Simulation summary

compound; space group; functional; result; observed
monoclinic O4Se4TiY4; No. 12; r2SCAN shifted to the HSE06 gap; "RI (long-wavelength limit) 2.67; high-frequency dielectric constant ε∞ 7.13; refractive index at 589 nm 2.34; optical birefringence (λ → ∞) 0.612; 589 nm birefringence 0.717; lowest photon energy with direct absorption coefficient α_dir ≥ 1 μm⁻¹ 1.31 eV"; -
triclinic C22H24N2NiO8; No. 2; r2SCAN+rVV10 shifted to the HSE06 gap; "RI (long-wavelength limit) 1.87; high-frequency dielectric constant ε∞ 3.49; refractive index at 589 nm 1.96; optical birefringence (λ → ∞) 0.586; 589 nm birefringence 0.751; lowest photon energy with direct absorption coefficient α_dir ≥ 1 μm⁻¹ 3.14 eV"; -
orthorhombic CoF8Ni3; No. 21; r2SCAN+U shifted to the HSE06 gap; "RI (long-wavelength limit) 1.52; high-frequency dielectric constant ε∞ 2.31; refractive index at 589 nm 1.53; optical birefringence (λ → ∞) 0.033; 589 nm birefringence 0.035; constringence 61"; -
orthorhombic GdMnS3Tl; No. 63; r2SCAN+rVV10 shifted to the HSE06 gap; "RI (long-wavelength limit) 2.47; high-frequency dielectric constant ε∞ 6.11; refractive index at 589 nm 2.64; optical birefringence (λ → ∞) 0.122; 589 nm birefringence 0.159; constringence 11"; -
Tl2CuF8; C2/m; r2SCAN shifted to the HSE06 gap; "RI (long-wavelength limit) 1.71; high-frequency dielectric constant ε∞ 2.91; refractive index at 589 nm 1.75; optical birefringence (λ → ∞) 0.063; 589 nm birefringence 0.082; lowest photon energy with direct absorption coefficient α_dir ≥ 1 μm⁻¹ 2.97 eV"; -
zinc-blende GaN; F-43m; r2SCAN shifted to the HSE06 gap; "RI (long-wavelength limit) 2.24; high-frequency dielectric constant ε∞ 5.00; refractive index at 589 nm 2.31; constringence 19; lowest photon energy with direct absorption coefficient α_dir ≥ 1 μm⁻¹ 3.02 eV; calculated onset–gap separation (E_onset − E_gap) 0.01 eV"; refractive index = 2.3 (sphalerite, 298 K, average between LO phonon and gap (n infinity)), electronic permittivity = 5.35 (zinc blende, single crystal, 300 K)
triclinic F8Li2Mn3; No. 2; r2SCAN+U shifted to the HSE06 gap; "RI (long-wavelength limit) 1.47; high-frequency dielectric constant ε∞ 2.17; refractive index at 589 nm 1.48; optical birefringence (λ → ∞) 0.010; 589 nm birefringence 0.011; constringence 75"; -
hexagonal F3Ga2O9P3; No. 176; r2SCAN shifted to the HSE06 gap; "RI (long-wavelength limit) 1.55; high-frequency dielectric constant ε∞ 2.39; refractive index at 589 nm 1.56; optical birefringence (λ → ∞) 0.027; 589 nm birefringence 0.028; constringence 84"; -
CrMoF6; R-3; r2SCAN+U shifted to the HSE06 gap; "RI (long-wavelength limit) 1.64; high-frequency dielectric constant ε∞ 2.70; refractive index at 589 nm 1.67; optical birefringence (λ → ∞) 0.018; 589 nm birefringence 0.022; constringence 34"; -
trigonal CN2O2V2; No. 164; r2SCAN shifted to the HSE06 gap; "RI (long-wavelength limit) 2.35; high-frequency dielectric constant ε∞ 5.52; refractive index at 589 nm 2.46; optical birefringence (λ → ∞) 0.445; 589 nm birefringence 0.502; constringence 15"; -
triclinic Na2Zn(SeO4)2·2H2O; No. 2; r2SCAN shifted to the HSE06 gap; "RI (long-wavelength limit) 1.66; high-frequency dielectric constant ε∞ 2.76; refractive index at 589 nm 1.68; optical birefringence (λ → ∞) 0.025; 589 nm birefringence 0.025; constringence 55"; -
monoclinic Bi2ErK3S6; No. 12; r2SCAN+rVV10 shifted to the HSE06 gap; "RI (long-wavelength limit) 2.53; high-frequency dielectric constant ε∞ 6.42; refractive index at 589 nm 2.74; optical birefringence (λ → ∞) 0.223; 589 nm birefringence 0.305; constringence 9.3"; -